Compound  Space group  Theory  Result
Li3In  Fm-3m  SCAN  volume of the conventional unit cell (Z = 4) 290.0 Å³; volume per atom 18.13 Å³
ordered In0.75Al0.25Sb0.625P0.125As0.25  #44  r2SCAN  volume of the conventional unit cell (32 atoms) 982.8 Å³
LaPt2Be  #180  r2SCAN  volume of the conventional unit cell 223.3 Å³; number of formula units Z 3
BiCuPtSe3  P212121  r2SCAN  volume of the conventional unit cell 547.7 Å³; number of atoms in the cell 24
Os2O2BrCl3  #5  r²SCAN+D3(BJ)  volume of the conventional unit cell 306.1 Å³; number of formula units Z 2
NaPrRuH6  #131  PBEsol  volume of the conventional unit cell (Z = 2) 180.4 Å³
ZnGeSi2P4  #82  PBE  volume of the conventional unit cell (Z = 2) 324.9 Å³
Al6TeO12  #12  HSE06  volume of the conventional unit cell (114 atoms) 1124 Å³
InGa2BAs4  P3m1  PBE  volume of the conventional unit cell (Z = 1) 181.0 Å³
ZrTaMo2  #225  TM  volume of the conventional unit cell (Z = 4) 277.9 Å³
CaAg2ZrF8  #82  r2SCAN  volume of the conventional unit cell (Z = 2) 336.5 Å³; volume per atom 14.02 Å³
ScPdGa  P-6m2  HSE12  volume of the conventional unit cell (Z = 1) 52.39 Å³